DFT results

According to r2SCAN+rVV10, La<sub>2</sub>TeS<sub>2</sub> (P-3m1, #164) has a vib. entropy (50 K) of 26.0 J/(mol K), a vib. entropy (100 K) of 71.5 J/(mol K), a vib. entropy (200 K) of 140.5 J/(mol K), a vib. entropy (298 K) of 186.5 J/(mol K), a vib. entropy (600 K) of 271.0 J/(mol K) and a vib. entropy (1000 K) of 334.0 J/(mol K).
According to r2SCAN, Sr<sub>3</sub>Ga<sub>2</sub>Si<sub>3</sub> (Cmcm, #63) has an E<sub>hull</sub> of 91 meV/atom, an atomisation energy per atom of 3.59 eV atom⁻¹, a Fermi-level density of states of 0.44 per eV per atom, a bare linear specific-heat coefficient γ<sub>b</sub> of 8.40 mJ/(mol K²) and a crystallographic density D<sub>x</sub> of 4.04 g/cc.
According to r2SCAN, K<sub>3</sub>ScSb<sub>2</sub>O<sub>6</sub> (P-3m1, #164) has a heat capacity C<sub>v</sub> at 50 K of 60 J/(mol K), a heat capacity C<sub>v</sub> at 100 K of 145 J/(mol K), a heat capacity C<sub>v</sub> at 200 K of 220 J/(mol K), a heat capacity C<sub>v</sub> at 298 K of 252 J/(mol K), a heat capacity C<sub>v</sub> at 600 K of 284 J/(mol K) and a heat capacity C<sub>v</sub> at 1000 K of 294 J/(mol K).
At the PBEsol+DMFT level, FeTi2Si2 (P4/mbm) shows a Sommerfeld constant of 18.160 mJ/(mol K²).
At the r2SCAN+rVV10 level, Sn3F8 (P21/c) shows a vib. entropy (50 K) of 38 J/(mol K), a vib. entropy (100 K) of 109 J/(mol K), a vib. entropy (200 K) of 230 J/(mol K), a vib. entropy (298 K) of 320 J/(mol K), a vib. entropy (600 K) of 497 J/(mol K) and a vib. entropy (1000 K) of 635 J/(mol K).
At the PBEsol+DMFT level, Nb<sub>2</sub>Pd (C2/m, #12) shows a Sommerfeld constant of 5.280 mJ/(mol K²).
According to r2SCAN, Y<sub>6</sub>Pt<sub>13</sub>Al<sub>4</sub> (Im-3m, #229) has a specific heat c at T = 300 K of 0.176 J/g·K and a molar electronic heat capacity C<sub>e</sub> of 5 J/(mol K).
According to PBEsol+DMFT, HfVSnS<sub>6</sub> (Cm, #8) has a Sommerfeld constant of 25.794 mJ/(mol K²).
According to r2SCAN, Fe<sub>3</sub>GaAs (P-6m2, #187) has an E<sub>hull</sub> of 119 meV/atom, an atomisation energy per atom of 4.01 eV atom⁻¹, a Fermi-level density of states of 0.50 per eV per atom, a bare linear specific-heat coefficient γ<sub>b</sub> of 5.85 mJ/(mol K²) and a crystallographic density D<sub>x</sub> of 7.42 g/cc.
According to r2SCAN, Mo4Fe3 (P6/mmm) has an E<sub>hull</sub> of 137 meV/atom, an atomisation energy per atom of 5.08 eV atom⁻¹, a Fermi-level density of states of 0.95 per eV per atom, a bare linear specific-heat coefficient γ<sub>b</sub> of 15.68 mJ/(mol K²) and a crystallographic density D<sub>x</sub> of 9.50 g/cc.
At the r2SCAN level, FePd6Au5 (Cmmm) shows an E<sub>hull</sub> of 6 meV/atom, an atomisation energy per atom of 3.99 eV atom⁻¹, a Fermi-level density of states of 0.40 per eV per atom, a bare linear specific-heat coefficient γ<sub>b</sub> of 11.4 mJ/(mol K²), a crystallographic density D<sub>x</sub> of 14.69 g/cc and a formation energy with SOC of -0.131 eV atom⁻¹.
At the r2SCAN level, Y<sub>4</sub>PtGa<sub>12</sub> (Im-3m, #229) shows a heat capacity C<sub>v</sub> at 50 K of 144 J/(mol K), a heat capacity C<sub>v</sub> at 100 K of 301 J/(mol K), a heat capacity C<sub>v</sub> at 200 K of 386 J/(mol K), a heat capacity C<sub>v</sub> at 298 K of 406 J/(mol K), a heat capacity C<sub>v</sub> at 600 K of 420 J/(mol K) and a heat capacity C<sub>v</sub> at 1000 K of 422 J/(mol K).